Computed values

Calculations on AuAsSe (P2₁/c, #14) with r²SCAN+rVV10 yield a monolayer electron affinity χ of 4.11 eV, a layer thickness between outermost atomic planes of 2.03 Å, a bulk interlayer spacing of 4.10 Å and a minimum interatomic separation between neighbouring layers of 3.36 Å.
Calculations on C₇H₇NO₆Zn (C2/c, #15) with r²SCAN+rVV10 yield a monolayer electron affinity χ of 2.61 eV, a layer thickness between outermost atomic planes of 5.21 Å, a bulk interlayer spacing of 3.38 Å and a minimum interatomic separation between neighbouring layers of 1.70 Å.
With r²SCAN+rVV10, we obtain for C9H16DyNaO9 (P-1) (remark: 4f levels left out) a monolayer electron affinity χ of 1.12 eV, a layer thickness between outermost atomic planes of 9.11 Å, a bulk interlayer spacing of 8.29 Å and a minimum interatomic separation between neighbouring layers of 2.16 Å.